First-principles data

## BaO6PuTi (P-31c)
r2SCAN shifted to the HSE06 gap results
n(0): 2.09
optical dielectric constant: 4.35
real refractive index (589 nm): 2.18
Δn(λ → ∞): 0.251
birefringence Δn at 589 nm: 0.318
direct-transition absorption onset at α = 1 × 10⁴ cm⁻¹: 2.63 eV

## β-Al1.5In0.5O3–β-Al0.25In0.25Ga1.5O3 heterointerface, pseudomorphic on β-Al0.25In0.25Ga1.5O3(010)
a dielectric-dependent hybrid with spin–orbit coupling results
remark: this method failed a lab check: barrier for holes
ΔE_v (β-Al1.5In0.5O3 relative to β-Al0.25In0.25Ga1.5O3): -0.247 eV

## Ca2PdGa7 (P-4m2)
PBEsol results
total magnetic moment per atom: 0.0 μB per atom

## CuO8P2Ti (P1)
r2SCAN+U results
mean Cu Bader volume: 10.0 Å3
mean Ti Bader volume: 6.8 Å3
mean P Bader volume: 2.8 Å3
mean O Bader volume: 15.0 Å3

## AgSe3Te2 (Immm)
r2SCAN+rVV10 results
total DOS at the Fermi energy calculated with SOC: 0.39 per eV per atom

## AlCrFeV (F-43m)
r2SCAN results
V-3d N(E_F) per eV per V atom: 0.53
Cr-3d N(E_F) per eV per Cr atom: 1.13
Fe-3d N(E_F) per eV per Fe atom: 1.01
Al-3p N(E_F) per eV per Al atom: 0.077

## RhNiZn2 (P4/mmm)
r2SCAN+rVV10 results
near-Fermi-level density of states (DOS, window half-width ≈ 0.2 eV): 0.344 states/eV per atom
mean carrier speed at the Fermi energy: 5.224 10⁵ m/s

## Cl2H2MgNiO2 (P3m1)
r2SCAN+U+rVV10 results
zz component of the Mg electric-field-gradient tensor in its principal axis system: 1.03 ×10²¹ V/m²
asymmetry parameter η of the Mg EFG tensor: 0.00
unsigned quadrupole coupling constant (QCC) of Mg: 4.97 MHz
max. NQR freq. (Mg): 1.49 MHz
zz component of the Ni electric-field-gradient tensor in its principal axis system: 0.139 ×10²¹ V/m²
asymmetry parameter η of the Ni EFG tensor: 0.00

## CdGeK2SSe3 (P2)
PBEsol results
volume per atom: 26 Å^3/atom

## CdSe3Zn2 (Cc), holes
r2SCAN with spin–orbit coupling results
largest ratio of power factor to scattering time at 300 K with a thermopower of at least 100 μV/K in magnitude: 6.8 ×10¹⁰ W/(m K² s)
largest ratio of power factor to scattering time at 600 K with a thermopower of at least 100 μV/K in magnitude: 24 ×10¹⁰ W/(m K² s)

## Cu3InO6 (Cmmm)
LDA results
near-Fermi-level density of states (DOS, window half-width ≈ 0.2 eV): 0.756 states/eV per atom
max. atomic spin moment m_s: 0.001 Bohr magnetons

## AsBa2BiOSr2 (Imm2)
SevenNet-l3i5 (machine-learned potential) results
volume per atom: 34 Å^3/atom